Calculated properties

formula; space group; method; result
Zr2TiN; P6_3/mmc, no. 194; DFT (PBEsol); unit-cell volume (Z = 2) 130.7 Å³
Sn3Pb4Si3; Imm2; DFT (r2SCAN); unit-cell volume (20 atoms) 651.7 Å³
BaAu2P4; Fddd, no. 70; DFT (PBEsol); "unit-cell volume 1227 Å³; number of atoms in the cell 56; volume per atom 21.90 Å³"
α-dibismuth trimolybdenum dodecaoxide; -; DFT-LDA; "unit-cell volume 901.0 Å³; number of atoms in the cell 68"